First-principles data

HSE06 hybrid DFT predicts that K2Cu2GeBr6 (C2/m) has a calculated least direct gap of 2.70 eV and a calculated band gap with spin-orbit coupling of 2.51 eV.